Within r²SCAN+rVV10 with HSE06 band edges, a film of RbHoO2 (0001) on InGaO3 (10-10) (remark: 4f levels left out) is found to have a barrier height for holes going from the film to the substrate of 2.38 eV and a barrier height for electrons going from the substrate to the film of 4.15 eV.
Within HSE, GaAsO4 (P21/c) (on the lattice of ScAsO4) is found to have a calculated smallest direct gap of 1.796 eV.
Within r²SCAN+rVV10, C9H12Br2CuN4O3 (P-1) is found to have a hole effective mass at 5° from [1−10] of 8.3 mₑ, a hole effective mass at 17° from [110] of 16 mₑ and an effective mass of holes at 10° to the ab-plane normal of 41 mₑ.
Within r²SCAN with spin–orbit coupling, aluminum niobate (#109) is found to have a spin splitting ΔEVB of 0.00 meV, a conduction-electron spin splitting of 11 meV and a spin-splitting coefficient α for conduction electrons of 0.10 eV Å.
A neutral Ba-site vacancy (V(Ba)) in intermetallic BaHg2 (#74) (Ba-rich environment, 24 atoms per supercell) was studied in r²SCAN+SOC (remark: doubtful: it includes the strain energy of another functional's geometry), where its ΔEf equals 2.63 eV.
Within r²SCAN, bismuth nickel selenide (BiNiSe) (#198) is found to have a plasma frequency of 2.7 eV, an rms electron speed at EF of 0.31 ×10⁶ m/s, a logarithmic average phonon frequency ω_log of 14 meV, an α²F(ω)/ω-weighted RMS phonon energy of 17 meV, an EPC constant λ × second moment of the phonon energy ⟨ω²⟩ of 84 meV² and an energy below which phonons contribute 50% of the EPC constant λ of 15 meV.
KI (100) grown on CuAlS2 (103) was studied in r²SCAN+rVV10, where its work of separation per unit area equals 0.430 J/m2, its shortest distance across the interface equals 2.64 Å and its interfacial dipole shift equals -2.21 eV.
Within r²SCAN, lanthanum copper zinc germanide (La2CuZn4Ge3) (#115) is found to have a La 5d projected DOS at the Fermi level (states/eV per La atom) of 0.34, a La 4f projected DOS at the Fermi level (states/eV per La atom) of 0.053, a Cu 3d projected DOS at the Fermi level (states/eV per Cu atom) of 0.048, a Zn 3d projected DOS at the Fermi level (states/eV per Zn atom) of 0.007, a Ge 4s projected DOS at the Fermi level (states/eV per Ge atom) of 0.014 and a Ge 4p projected DOS at the Fermi level (states/eV per Ge atom) of 0.13.
lanthanum platinum zinc silicide (LaPtZn2Si) (#44) was studied in r²SCAN, where its minimum platinum–silicon bond distance d_min equals 2.44 Å, its minimum zinc–silicon bond distance d_min equals 2.47 Å and its minimum lanthanum–platinum bond distance d_min equals 3.24 Å.
A substitutional Co impurity at the Ni site (Co(Ni)) (site 3 of 3) in intermetallic Fe4RhNi3 (#51) (1/12 substitution) was studied in GGA-PBEsol, where its electronic density of states near the Fermi level (within about 0.4 eV) equals 1.189 states/eV per atom, its degree of spin polarisation around EF equals -9.42 %, its net spin magnetic moment per cell equals 50.64 μ_B and its highest spin moment of any atom equals 2.604 μ_B.
intermetallic Mo2Al3 (#139) (at 6 gigapascals) was studied in HSE, where its calculated Eg equals 0.00 eV.
zirconium copper nitride (Zr4CuN2) (#63) was studied in r²SCAN, where its minimum zirconium–nitrogen bond distance d_min equals 2.26 Å and its minimum zirconium–copper bond distance d_min equals 2.66 Å.
C7H6F2 (P21/c) was studied in r²SCAN+rVV10, where its formation enthalpy equals -0.34 eV per atom.
LaAuO2 (Immm) was studied in r²SCAN, where its F_vib including zero-point energy at 50 K equals 46 meV atom⁻¹, its F_vib including zero-point energy at 100 K equals 42 meV atom⁻¹, its F_vib including zero-point energy at 200 K equals 25 meV atom⁻¹, its F_vib including zero-point energy at 298 K equals -1 meV atom⁻¹, its F_vib including zero-point energy at 600 K equals -120 meV atom⁻¹ and its F_vib including zero-point energy at 1000 K equals -336 meV atom⁻¹.
zinc tantalum oxide (Zn3Ta2O8) (#15) was studied in r²SCAN, where its conduction-band density-of-states effective mass equals 0.88 mₑ, its conduction band effective density of states Nc at 300 K equals 2.1e+19 per cm³, its gap to the next-higher conduction band equals 0.08 eV, its effective mass of holes equals 5.1 mₑ, its m*_DOS,h equals 11 mₑ and its VB effective density of states at 300 K equals 9.5e+20 per cm³.
Ca2Ru2Si2C (C2/m) was studied in r²SCAN, where its position of the reflectivity dip equals 540 nm and its dip reflectivity R_dip equals 42 %.
Within r²SCAN, a (11-1)-oriented alpha-lanthanum scandium borate surface (terminated by 3 O, with ScO beneath, from the bulk band edges) is found to have a surface electron affinity χ of 1.96 eV.
A B-on-Se antisite defect (B(Se)) in chalcopyrite CuBSe2 was studied in r²SCAN with HSE06 band edges (remark: further charges may be stable), where its no. of unpaired e⁻ (charge +1) equals 0.00, its no. of unpaired e⁻ (charge -1) equals 0.00, its no. of unpaired e⁻ (charge -2) equals 1 and its no. of unpaired e⁻ (charge -3) equals 0.00.
Tl4GaBr5 (I4/mmm) was studied in r²SCAN+rVV10, where its ⟨q_Bader⟩(Tl) equals 0.67 e, its ⟨q_Bader⟩(Ga) equals 0.67 e and its ⟨q_Bader⟩(Br) equals -0.67 e.
a film of ZnSiAs2 (110) on ZnGeAs2 (110) was studied in r²SCAN+rVV10 with dielectric-dependent hybrid r²SCAN band edges (remark: not checked against measurements), where its barrier height for holes going from the film to the substrate equals -0.27 eV and its barrier height for electrons going from the substrate to the film equals 0.53 eV.
Interstitial O in AgCuGa2O4 (P-6m2) (in the growth that favours it most) was studied in r²SCAN with HSE06 band edges, where its E_f(q = +1, EF = E_VBM) equals 0.67 eV, its E_f(q = 0, EF = E_VBM) equals 1.39 eV and its E_f(q = -2, EF = E_VBM) equals 5.64 eV.
barium zinc americium sulfide (BaZnAm2S5) (#140) was studied in r²SCAN, where its Am 5f-band center vs. EF (occupied states) equals -0.81 eV, its number of electrons in occupied 3p states per S atom equals 4.8 and its S 3p-band center vs. EF (occupied states) equals -2.46 eV.
Measurements on Cu2ZnSnS4 (I-4) find a thermal conductivity of 4.72 W/(m K) (300 K). Within r²SCAN, Cu2ZnSnS4 (I-4) (at 300 K) is found to have a phonon thermal conductivity along the a axis of 9.3 W/m·K, a κL along b of 9.3 W/m·K and a phonon thermal conductivity parallel to c of 9.6 W/m·K.
intermetallic CuPt2Zn (#119) was studied in HSE, where its minimum optical phonon frequency ω_min at the Γ point (imaginary modes negative) equals 104.1 1/cm.
Within MACE-MPA-0 (machine-learned potential), a neutral Ba-on-Pb antisite defect (Ba(Pb)) in barium lead tin oxide (BaPbSn2O6) (#25) (40-atom host supercell, chemical potentials taken from the elemental phases) is found to have a ΔEf of -4.00 eV.
Within r²SCAN, intermetallic CaSn2 (#65) is found to have a formation enthalpy of -0.45 eV per atom.
LaAsTe (Pnma) was studied in r²SCAN+rVV10, where its ⟨q_Bader⟩(La) equals 1.66 e, its ⟨q_Bader⟩(As) equals -0.60 e and its ⟨q_Bader⟩(Te) equals -1.06 e.
intermetallic BaCoGa6 (#123) was studied in r²SCAN, where its incompressibility equals 67 GPa.
HoAu2 (I4/mmm) was studied in r²SCAN, where its imaginary part of the dielectric constant due to interband transitions at 3 eV equals 12 and its imaginary part of the dielectric constant due to interband transitions at 5 eV equals 8.4.
Zr3C2 (Fddd) was studied in r²SCAN, where its minimum zirconium–carbon bond distance d_min equals 2.27 Å.
Within r²SCAN+SOC, intermetallic Pd3AgCu2 (#123) is found to have an electronic density of states near the Fermi level (within about 0.2 eV) of 0.754 states/eV per atom.
Within r²SCAN with HSE06 band edges, HfGa3 on AlGaN2 (10-10) (remark: this method failed its lab check) is found to have an Ec − EF at the interface of 1.26 eV and an EF − Ev at the interface of 2.92 eV.